Calculated properties

r2SCAN gives monoclinic CsLaP4O12 (P2_1) an elastic constant C11 of 88.4 GPa, an elastic constant C12 of 32.1 GPa, an elastic constant C13 of 25.3 GPa, an elastic constant C22 of 79.3 GPa, an elastic constant C23 of 30.6 GPa and an elastic constant C33 of 70.3 GPa.

rVV10 gives monoclinic BiSbAlS4I (Cm) a CBM effective mass of 0.42 m₀.

r2SCAN predicts that Mg4CdSe5 (P3m1) has a density of 3.76 g/cm^3, a formation energy with respect to competing phases of 2 meV/atom and a cohesive energy (E_coh) of 3.39 eV atom⁻¹.

r2SCAN+rVV10 gives Ti(0001) on rock salt-structured LiF(001) (remark: this method failed a lab check: a work of adhesion's change between two substrates) an interface separation energy of 0.47 J/m^2, a work of adhesion (limited to the metal's work of cohesion) of 0.47 J/m^2 and a contact angle of 143 deg.

r2SCAN+U predicts that monoclinic KFe(SO5)(SO4) (P2_1/m) has an electron density-of-states effective mass of 14 m₀, an effective density of states in the conduction band at 300 K of 1.3e+21 per cm³, an energy separation to the next conduction band of the same spin of 0.00 eV, a mh* of 9.3 m₀, a hole DOS effective mass of 9.5 m₀ and an effective DOS Nv (T = 300 K) of 7.3e+20 per cm³.

r2SCAN gives tetragonal Ta-Ga compound Ta5Ga3 (I4/mcm) a density of 13.90 g/cm^3, a formation energy with respect to competing phases of 18 meV/atom, a cohesive energy (E_coh) of 6.36 eV atom⁻¹ and a DOS(EF) of 0.52 per eV per atom.

r2SCAN gives rhombohedral sodium terbium sulfide NaTbS2 (R-3m) (remark: without LO-TO splitting) a highest Γ-point phonon frequency of 278 cm^-1.

a dielectric-dependent hybrid + SOC predicts that AgNbO3/BaTiO3 on GdScO3(001) has a barrier height for holes going from AgNbO3 to BaTiO3 of 0.561 eV, a computed Eg(AgNbO3) of 2.268 eV and a computed Eg(BaTiO3) of 3.199 eV.